crystal, space group, system, lab value, theory, result
Ti5GaSb2, #140, -, -, r2SCAN meta-GGA, molar heat capacity at constant volume at 50 K 40.0 J/(mol K); molar heat capacity at constant volume at 100 K 110.4 J/(mol K); molar heat capacity at constant volume at 200 K 168.8 J/(mol K); molar heat capacity at constant volume at 298 K 184.8 J/(mol K); molar heat capacity at constant volume at 600 K 196.0 J/(mol K); molar heat capacity at constant volume at 1000 K 198.4 J/(mol K)
Ba2FeRuO6, #225, -, -, r2SCAN+U, molar heat capacity at constant volume at 50 K 34 J/(mol K); molar heat capacity at constant volume at 100 K 94 J/(mol K); molar heat capacity at constant volume at 200 K 172 J/(mol K); molar heat capacity at constant volume at 298 K 206 J/(mol K); molar heat capacity at constant volume at 600 K 237 J/(mol K); molar heat capacity at constant volume at 1000 K 245 J/(mol K)
Ca6RuGa2, #189, -, -, r2SCAN meta-GGA, convex hull distance ΔE_hull 98 meV per atom; atomization energy per atom 2.91 eV atom⁻¹; total density of states (TDOS) at E_F 0.54 per eV per atom; unrenormalized Sommerfeld coefficient γ_0 11.52 mJ/(mol K²); crystallographic density D_x 3.18 g cm⁻³
RuSn, #221, -, -, r2SCAN meta-GGA, C_p(300 K) 48.60 J/(mol K); absolute entropy at 298.15 K 68.10 J/(mol K)
SrSnGeO5, #15, -, -, r2SCAN meta-GGA, S_vib(50 K) 12.0 J/(mol K); S_vib(100 K) 43.2 J/(mol K); S_vib(200 K) 108.0 J/(mol K); S_vib(298 K) 162.4 J/(mol K); S_vib(600 K) 281.6 J/(mol K); S_vib(1000 K) 377.6 J/(mol K)
NdTa7O19, #188, -, -, r2SCAN meta-GGA, S_vib(50 K) 43 J/(mol K); S_vib(100 K) 140 J/(mol K); S_vib(200 K) 351 J/(mol K); S_vib(298 K) 529 J/(mol K); S_vib(600 K) 926 J/(mol K); S_vib(1000 K) 1253 J/(mol K)
SrZn2P2, #164, -, -, GGA-PBEsol, absolute entropy at 298.15 K 158.40 J/(mol K)
MnNiCu14, Amm2, -, -, r2SCAN meta-GGA, convex hull distance ΔE_hull 38 meV per atom; atomization energy per atom 3.90 eV atom⁻¹; total density of states (TDOS) at E_F 0.30 per eV per atom; unrenormalized Sommerfeld coefficient γ_0 11.2 mJ/(mol K²); crystallographic density D_x 9.00 g cm⁻³
MgLa3Ru, #221, -, -, PBEsol+DMFT, Sommerfeld coefficient γ 7.890 mJ/(mol K²)
pure Ni3In, -, -, -, r2SCAN meta-GGA, volume change on formation from the elements -12.37 %; heat of formation -22.24 kJ/mol; formation energy relative to competing phases 20.68 kJ/mol; E 171.200 GPa; bulk modulus of elasticity 167.2 GPa; isotropic shear modulus G 64.4 GPa
CoPtAsO6, P-31c, -, -, r2SCAN+U, convex hull distance ΔE_hull 41 meV per atom; total density of states (TDOS) at E_F 0.35 per eV per atom; unrenormalized Sommerfeld coefficient γ_0 7.38 mJ/(mol K²); crystallographic density D_x 7.60 g cm⁻³; ΔE_f with SOC -1.100 eV atom⁻¹
Ta6FeP2, #189, sheared by +2.25% between the [1-100] and [11-20] axes, -, PBEsol+DMFT, Sommerfeld coefficient γ 17.820 mJ/(mol K²)
alpha-As2Se3, -, -, "standard entropy 46.5 cal/(mol K) (298.15 K, crystalline, adiabatic calorimetry)", r2SCAN+rVV10, S_vib(50 K) 33.0 J/(mol K); S_vib(100 K) 80.0 J/(mol K); S_vib(200 K) 149.5 J/(mol K); S_vib(298 K) 195.5 J/(mol K); S_vib(600 K) 280.0 J/(mol K); S_vib(1000 K) 343.5 J/(mol K)
CaLaPdAu, Amm2, -, -, r2SCAN meta-GGA, convex hull distance ΔE_hull 3 meV per atom; atomization energy per atom 4.23 eV atom⁻¹; total density of states (TDOS) at E_F 0.64 per eV per atom; unrenormalized Sommerfeld coefficient γ_0 6.04 mJ/(mol K²); crystallographic density D_x 7.86 g cm⁻³; ΔE_f with SOC -0.853 eV atom⁻¹
IrPtBi4, #10, -, -, r2SCAN+rVV10, convex hull distance ΔE_hull 110 meV per atom; atomization energy per atom 4.04 eV atom⁻¹; total density of states (TDOS) at E_F 0.60 per eV per atom; unrenormalized Sommerfeld coefficient γ_0 8.52 mJ/(mol K²); crystallographic density D_x 13.09 g cm⁻³; ΔE_f with SOC -0.007 eV atom⁻¹
ZrV2Ga4, I4/mmm, -, -, PBEsol+DMFT, Sommerfeld coefficient γ 6.377 mJ/(mol K²)